| formula | space group | theory | result |
|---|---|---|---|
| Ni2PdBi4 | No. 12 | r2SCAN | conventional cell volume 320.7 Å³; number of atoms in the cell 14; volume per atom 22.91 Å³ |
| Na2Ba2H3F3 | No. 115 | PBEsol+D3(BJ) | unit cell volume (10 atoms) 143.1 Å³ |
| GaPbIO6 | P312 | r2SCAN | conventional cell volume 125.0 Å³; number of formula units Z 1; volume per atom 13.89 Å³ |
| ScHf9N12 | No. 10 | r2SCAN | cell volume (Z = 1) 275.2 Å³ |